DFT results

MACE-MPA-0 (machine-learned potential) run on Ti2Nb4Ni9 in C2/m, monoclinic finished: unit-cell volume (30 atoms) = 404.5 Å³
r2SCAN run on T′-phase Nd2CuO4 finished: unit-cell volume (Z = 2) = 191.2 Å³
r2SCAN run on HfTiO4 in Pca21 finished: unit-cell volume = 259.7 Å³, number of atoms in the cell = 24, volume per atom = 10.82 Å³
PBEsol run on Y2VIrRh2 in C2/m, monoclinic finished: unit-cell volume (12 atoms) = 207.0 Å³
SevenNet-l3i5 (machine-learned potential) run on Ti6CoSe2 in P-62m finished: unit-cell volume = 139.6 Å³, number of formula units Z = 1, volume per atom = 15.52 Å³
optB88-vdW run on PbSrF4 in R-3m, rhombohedral finished: unit-cell volume (hexagonal axes, Z = 3) = 301.6 Å³
r²SCAN+rVV10 run on PrCuAs2 in P4/nmm, tetragonal finished: unit-cell volume (Z = 2) = 160.5 Å³, volume per atom = 20.06 Å³
rigid-ion Morse (force field) run on ZrTi3O8 in C222 finished: unit-cell volume = 291.5 Å³, number of atoms in the cell = 24, volume per atom = 12.15 Å³
rMS-RPBEl run on Ga3PAs2 in Imm2, orthorhombic finished: unit-cell volume = 269.3 Å³, number of formula units Z = 2
optB88-vdW run on VZrCN in R3m, rhombohedral finished: unit-cell volume (hexagonal axes, 12 atoms) = 129.7 Å³, volume per atom = 10.80 Å³
r²SCAN+rVV10 run on Sr2SnGeF8 in P4mm, tetragonal finished: unit-cell volume = 176.8 Å³, number of formula units Z = 1
LDA run on Ge3SiO8 in P2/m, monoclinic finished: unit-cell volume (12 atoms) = 106.3 Å³